r2SCAN, quasi-harmonic to first order run on rhombohedral YBO₃ (R3̄c, No. 167) finished: r²SCAN orientation-averaged coefficient of linear thermal expansion at 300 K = 2.4 10⁻⁶/K, mean linear CTE (300–1000 K, r2SCAN) = 3.5 10⁻⁶/K, average Grüneisen parameter at 300 K (r2SCAN) = 0.44, α_V B_T (300 K, r²SCAN) = 1.01 MPa/K
r2SCAN, quasi-harmonic to first order run on chalcopyrite-type ZnGeP₂ finished: r²SCAN orientation-averaged coefficient of linear thermal expansion at 300 K = 6.4 10⁻⁶/K, mean linear CTE (300–1000 K, r2SCAN) = 7.3 10⁻⁶/K, average Grüneisen parameter at 300 K (r2SCAN) = 0.87, α_V B_T (300 K, r²SCAN) = 1.59 MPa/K, coefficient of thermal expansion α_a in the a direction at 300 K calculated with r2SCAN = 7.1 10⁻⁶/K, α_b (300 K, r2SCAN) = 7.1 10⁻⁶/K; vs expt.: linear thermal expansion coefficient = 5 10⁻⁶/K (tetragonal, single crystal, along c)
r2SCAN, quasi-harmonic to first order run on Zn3Ta2O8 (C2/c) finished: r²SCAN orientation-averaged coefficient of linear thermal expansion at 300 K = 6.7 10⁻⁶/K, mean linear CTE (300–1000 K, r2SCAN) = 7.9 10⁻⁶/K, average Grüneisen parameter at 300 K (r2SCAN) = 1.03, α_V B_T (300 K, r²SCAN) = 2.93 MPa/K
r2SCAN, quasi-harmonic to first order run on cubic TiFe₂Si (Fm3̄m, No. 225) finished: r²SCAN orientation-averaged coefficient of linear thermal expansion at 300 K = 6.52 10⁻⁶/K, mean linear CTE (300–1000 K, r2SCAN) = 7.4 10⁻⁶/K, average Grüneisen parameter at 300 K (r2SCAN) = 1.56, α_V B_T (300 K, r²SCAN) = 4.83 MPa/K
r2SCAN, quasi-harmonic to first order run on PaCoC2 (P4/nmm) finished: r²SCAN orientation-averaged coefficient of linear thermal expansion at 300 K = 7.3 10⁻⁶/K, mean linear CTE (300–1000 K, r2SCAN) = 8.5 10⁻⁶/K, average Grüneisen parameter at 300 K (r2SCAN) = 1.93, α_V B_T (300 K, r²SCAN) = 5.52 MPa/K